Computed values

HSE06 gives Mn2CrS6 (C2/m) a calculated band gap of 0.00 eV.
r2SCAN+rVV10 predicts that a random alloy of Sn0.875Mn0.125S (Pnma) (remark: The cell didn't keep the structure that is given, since its atoms moved up to 1.0 Å from their sites and its layers have bonded to each other (one Mn-S contact between them has closed from 3.42 to 2.52 Å), so its values are those of a distorted form) has a mixing energy of 52.3 meV atom⁻¹, a symmetric Margules parameter W of 0.957 eV per shared site and a D_calc of 4.95 g/cm^3.
r2SCAN+rVV10 with HSE06 band edges gives the Pb_Bi defect in monoclinic YBiSe3 (P21/m) (in the growth that favours it most) an E_form at the VBM (q = -1) of 1.10 eV.
r²SCAN predicts that the (110) surface of La2IrPd (Fm-3m) (10.1 Å film) has a work function of 2.64 eV.
r2SCAN+rVV10 gives PmH2Br (P-3m1) (remark: 4f levels left out) a ΔE_hull of 0.0 meV atom⁻¹ and a D_calc of 5.54 g/cm^3.
r²SCAN gives monoclinic Au2SbSe (Cm) a Re(ε) at 633 nm of 9.0 and an optical dielectric constant (imaginary part, 633 nm) of 13.
r²SCAN gives tetragonal SrAu4As2 (P42/mnm) a Vzz at the Sr nucleus of -4.77 ×10²¹ V/m², a η of the EFG at Sr of 0.18, a magnitude of e²qQ/h at the Sr site of 35.2 MHz, a max. NQR freq. (Sr) of 5.85 MHz, a Vzz at the As nucleus of -19.9 ×10²¹ V/m² and a η of the EFG at As of 0.04.
HSE06 gives Rb3NaCo2Cl8 (P-3m1) a max abs(m) in Co atomic spheres of 2.58 Bohr magnetons.
r2SCAN+rVV10 predicts that monoclinic Cu2ZnSnTe3Se (Cm) has an imaginary part of the interband dielectric function at 0.5 eV of 3.8, an imaginary part of the interband dielectric function at 0.75 eV of 4.8, an imaginary part of the interband dielectric function at 1 eV of 7.5, an imaginary part of the interband dielectric function at 1.25 eV of 8.3, an imaginary part of the interband dielectric function at 1.5 eV of 6.5 and an imaginary part of the interband dielectric function at 2 eV of 4.0.
r2SCAN+U gives triclinic Fe(SO4)2 (P1) a mean Bader effective charge QB of Fe of 2.08 e, a mean Bader effective charge QB of S of 4.10 e and a mean Bader effective charge QB of O of -1.29 e.
r2SCAN+rVV10 gives orthorhombic Be2ReO(OH)N2 (Pmn21) a shear modulus of 113 GPa and a Young's modulus E of 286 GPa.
r2SCAN shifted to the HSE06 gap gives Ba2TaN3 (Cmcm) a calculated optical absorption onset relative to Eg of 0.59 eV, an E_onset (direct absorption, α = 10/μm) of 3.34 eV, a 589 nm absorption coefficient due to k-conserving transitions of 0.00 per μm and a theoretical maximum power conversion efficiency of a 0.5 μm thick solar cell from direct absorption of 4.8 %.
r2SCAN with HSE06 band edges gives the Li_Sr defect in rhombohedral Li4SrP2 (R-3m) (in the growth that favours it most) an E_form (EF at midgap) of 0.77 eV.
r2SCAN+U gives Sr2MgPuO6 (P21/c) a dNN(Pu–O) of 2.06 Å, a dNN(Mg–O) of 2.10 Å and a dNN(Sr–O) of 2.52 Å.
r2SCAN+rVV10 predicts that triclinic KUI2Br8 (P-1) has an absolute local spin moment on U including SOC of 1.10 Bohr magnetons and a spin contribution to the total magnetic moment with SOC of 0.94 μB per formula unit.
r²SCAN gives B2 MnRh a Fermi-level density of states of 0.81 per eV per atom.